First-principles data

When Cr$_{8}$Ta$_{3}$Si$_{8}$ in Pnma is calculated with DFT (r2SCAN), the N(E$_{F}$) is 0.54 per eV per atom. When Rh$_{2}$ScSi in Cmcm is calculated with DFT (r2SCAN), the N(E$_{F}$) is 0.43 per eV per atom. We ran DFT (r2SCAN) on Fe$_{3}$MnZr$_{2}$ in P6$_{3}$/mmc and found that its N(E$_{F}$) is 0.38 per eV per atom. When InLaGe$_{2}$ in P4/mmm is calculated with DFT (r2SCAN), the N(E$_{F}$) is 0.44 per eV per atom. When InCoMn$_{2}$ in Imm2 is calculated with DFT (r2SCAN), the N(E$_{F}$) is 0.35 per eV per atom. We ran DFT (r2SCAN) on Ag$_{3}$Sr$_{4}$Ge in Pmm2 and found that its N(E$_{F}$) is 0.64 per eV per atom. We ran DFT (r2SCAN) on GaZn$_{2}$Ca$_{2}$ in Immm and found that its N(E$_{F}$) is 0.38 per eV per atom. We ran DFT (r2SCAN) on ZnAu$_{5}$Mg$_{2}$ in Pbam and found that its N(E$_{F}$) is 0.26 per eV per atom. We ran r2SCAN+rVV10 on In$_{2}$TbPmTe$_{4}$ in P2/m and found that its N(E$_{F}$) is 0.026 per eV per atom. When Au$_{2}$AgSrGe in Imm2 is calculated with DFT (r2SCAN), the N(E$_{F}$) is 0.40 per eV per atom. We ran DFT (r2SCAN) on Zn$_{17}$MgCa in R3m and found that its N(E$_{F}$) is 0.27 per eV per atom. We ran DFT (r2SCAN) on SnIn$_{2}$Pt$_{2}$RuY$_{3}$ in Amm2 and found that its N(E$_{F}$) is 0.62 per eV per atom. We ran r2SCAN+rVV10 on Au$_{2}$LaBaSb$_{2}$ in P6$_{3}$/mmc and found that its N(E$_{F}$) is 0.38 per eV per atom. We ran DFT (r2SCAN) on La4AgAu3 in Pm and found that its N(E$_{F}$) is 0.69 per eV per atom. When Au$_{6}$Mn in P4/mmm is calculated with DFT (r2SCAN), the N(E$_{F}$) is 0.31 per eV per atom. When MgSc$_{2}$La in Immm is calculated with DFT (r2SCAN), the N(E$_{F}$) is 0.88 per eV per atom. We ran DFT (r2SCAN) on Mg5Pd4Al4 in I4/m and found that its N(E$_{F}$) is 0.22 per eV per atom. We ran DFT (r2SCAN) on SnAlPt$_{2}$Sr in P2$_{1}$/m and found that its N(E$_{F}$) is 0.56 per eV per atom. When Y$_{8}$GeAs$_{3}$Se$_{4}$ in R$\bar{3}$m is calculated with DFT (r2SCAN), the N(E$_{F}$) is 0.30 per eV per atom. We ran DFT (r2SCAN) on ZnNi$_{2}$Co in Cmmm and found that its N(E$_{F}$) is 0.66 per eV per atom. When La$_{4}$NBrCl$_{4}$ in C2/m is calculated with r2SCAN+rVV10, the N(E$_{F}$) is 0.076 per eV per atom. When SnAg$_{2}$Sb in C2/m is calculated with DFT (r2SCAN), the N(E$_{F}$) is 0.31 per eV per atom. When HgIBr$_{3}$ in C2/m is calculated with r2SCAN+rVV10, the N(E$_{F}$) is 0.11 per eV per atom. We ran DFT (r2SCAN) on PdMg$_{7}$ in R$\bar{3}$m and found that its N(E$_{F}$) is 0.29 per eV per atom. When Al$_{3}$Pd$_{2}$Gd in P6/mmm is calculated with DFT (r2SCAN), the N(E$_{F}$) is 0.39 per eV per atom. We ran r2SCAN+rVV10 on SnY$_{4}$TeSe$_{2}$ in P2/m and found that its N(E$_{F}$) is 0.34 per eV per atom. We ran DFT (r2SCAN) on AgPd$_{6}$W in P4/mmm and found that its N(E$_{F}$) is 0.33 per eV per atom. We ran DFT (r2SCAN) on YMg14Ni in Amm2 and found that its N(E$_{F}$) is 0.43 per eV per atom. When In$_{3}$Au$_{4}$Ag$_{2}$ in C2/m is calculated with DFT (r2SCAN), the N(E$_{F}$) is 0.27 per eV per atom. We ran r2SCAN+rVV10 on BiSn in I$\bar{4}$m2 and found that its N(E$_{F}$) is 0.53 per eV per atom. We ran DFT (r2SCAN) on HfRhSn in P-62m and found that its N(E$_{F}$) is 0.25 per eV per atom. When Rh$_{4}$RuSc$_{5}$ in P4/mmm is calculated with DFT (r2SCAN), the N(E$_{F}$) is 0.27 per eV per atom.